Simulation summary

[r2SCAN+rVV10] In5GaAs2P2Sb2 [C2]: energy of mixing from In5GaP4Sb2 and In5GaAs4Sb2 in the C222 structure = 0.105 meV/atom